HfRuB2 (Pnma) / r2SCAN / calculated density 11.13 g/cm^3 / energy relative to the most stable decomposition products 45 meV per atom / energy of cohesion 7.04 eV atom⁻¹ / DOS at the Fermi level 0.18 per eV per atom
Ti5VPb2O (Cm) / r2SCAN / calculated density 8.196 g/cm^3 / mean nearest-neighbor separation 2.263 Å / length of lattice vector a 10.05 Å / lattice parameter b 6.114 Å / c-axis length 4.752 Å / β (conventional cell) 91.81 degrees
La2Rh4IrSb3 (P-4m2) / r2SCAN / calculated density 9.84 g/cm^3
alpha-FeF3 / r2SCAN / calculated density 3.66 g/cm^3 / energy relative to the most stable decomposition products -258 meV per atom / energy of cohesion 4.45 eV atom⁻¹; vs measured: density 3.52 g/cm³ (D0_12), cohesive energy 4.25 eV per atom (heats of formation)
BaSr17 (C2/m) / r2SCAN / calculated density 2.59 g/cm^3
Y2Ag2Cd3 (C2/m) / r2SCAN / calculated density 7.655 g/cm^3 / mean nearest-neighbor separation 2.883 Å / length of lattice vector a 10.03 Å / lattice parameter b 4.627 Å / c-axis length 7.283 Å / β (conventional cell) 110.3 degrees
CsTb3Ni8As8 (P4/mmm) / r2SCAN / calculated density 7.88 g/cm^3 / energy relative to the most stable decomposition products 58 meV per atom / DOS at the Fermi level 0.43 per eV per atom
Bi3SbO8 (P-1) / r2SCAN / calculated density 8.84 g/cm^3 / energy relative to the most stable decomposition products 4 meV per atom / energy of cohesion 3.95 eV atom⁻¹
As2S3 (Pmn21) / rVV10 / calculated density 3.080 g/cm^3 / mean nearest-neighbor separation 2.318 Å / length of lattice vector a 11.52 Å / lattice parameter b 5.339 Å / c-axis length 4.315 Å / mean bond length between the As site and its 3 nearest neighbours 2.327 Å; vs measured: As2S3 (phase not stated): density 3490 kg/m³
melt-quenched amorphous Si17.5B15.9Al6.4O44N16.3 / r2SCAN+rVV10 (remark: a learned potential made the glass) / mass density (ρ) 2.349 g/cm^3 / Young's modulus E 82.615 GPa / average cation coordination 3.582 / mean bond length ⟨d⟩ 1.596 Å / ΔEf -2.261 eV atom⁻¹
Y4ZnGa3 (Imm2) / r2SCAN / calculated density 5.49 g/cm^3 / energy relative to the most stable decomposition products 12 meV per atom / energy of cohesion 3.98 eV atom⁻¹ / DOS at the Fermi level 0.57 per eV per atom
BiGaO3 (Pcca) / r2SCAN / calculated density 7.79 g/cm^3 / energy relative to the most stable decomposition products 16 meV per atom / energy of cohesion 4.41 eV atom⁻¹
Ce2O2Se (I4/mmm) / r2SCAN / calculated density 6.55 g/cm^3 / energy relative to the most stable decomposition products -83 meV per atom / energy of cohesion 6.54 eV atom⁻¹
AgHgCdInS4 (I-4) / r2SCAN+rVV10 / calculated density 5.56 g/cm^3 / energy relative to the most stable decomposition products 18 meV per atom / energy of cohesion 3.05 eV atom⁻¹
PtCu5 (P4/mmm) / PBEsol / calculated density 11.80 g/cm^3 / mean nearest-neighbor separation 2.504 Å / length of lattice vector a 2.689 Å / c-axis length 9.977 Å / mean bond length between the Pt site and its 12 nearest neighbours 2.641 Å
amorphous As39Se61 / r2SCAN+rVV10 (remark: a learned potential made the glass) / mass density (ρ) 4.41 g/cm^3
Ta4IrC3 (P63/mmc) / r2SCAN / calculated density 15.78 g/cm^3 / energy of cohesion 8.33 eV atom⁻¹ / DOS at the Fermi level 0.388 per eV per atom
Sn2Te (P63/mmc) / r2SCAN / calculated density 6.712 g/cm^3 / mean nearest-neighbor separation 3.078 Å / length of lattice vector a 4.202 Å / c-axis length 11.81 Å / mean bond length between the Sn site and its 6 nearest neighbours 3.102 Å
MgZr3P4 (Pm-3m) / r2SCAN / calculated density 4.69 g/cm^3 / energy relative to the most stable decomposition products 33 meV per atom / energy of cohesion 5.36 eV atom⁻¹ / DOS at the Fermi level 0.29 per eV per atom
CrB4 (Pnnm) / r2SCAN / calculated density 4.33 g/cm^3 / energy relative to the most stable decomposition products -59 meV per atom / energy of cohesion 5.90 eV atom⁻¹ / DOS at the Fermi level 0.07 per eV per atom; vs measured: density 4.25 g/cm³ (theoretical density)
CaAs2P (P-1) / r2SCAN+rVV10 / calculated density 4.18 g/cm^3 / energy relative to the most stable decomposition products 27 meV per atom / energy of cohesion 3.66 eV atom⁻¹ / DOS at the Fermi level 0.03 per eV per atom
Ti3Sb (Pm-3n) / r2SCAN / calculated density 6.17 g/cm^3 / energy relative to the most stable decomposition products -31 meV per atom / energy of cohesion 4.59 eV atom⁻¹ / DOS at the Fermi level 0.64 per eV per atom
Ge5C3 (P-43m) / r2SCAN / calculated density 5.755 g/cm^3 / mean nearest-neighbor separation 2.085 Å / length of lattice vector a 4.866 Å / mean bond length between the C site and its 4 nearest neighbours 2.060 Å
melt-quenched amorphous germanium-tellurium-selenium (5 at.% Ge, 85 at.% Te and 10 at.% Se) / r2SCAN+rVV10 (remark: a learned potential made the glass) / mass density (ρ) 5.58 g/cm^3